crystal; symmetry; method; result
La8Ag2Sn; C2/m; r2SCAN; "Im ε_inter at ħω = 0.5 eV 89; Im ε_inter at ħω = 0.75 eV 62; Im ε_inter at ħω = 1 eV 48; Im ε_inter at ħω = 1.25 eV 42; Im ε_inter at ħω = 1.5 eV 32; Im ε_inter at ħω = 2 eV 18"
Nb14MoRu; Cmmm; r2SCAN; "Im ε_inter at ħω = 3 eV 20; Im ε_inter at ħω = 5 eV 19"